Simulation summary

formula & space group & method & L* & CIE a* & b* & C* (CIELAB color) \\
\hline
Be13Er & Fm-3c & r2SCAN & 75 & -1 & 4 & 4 \\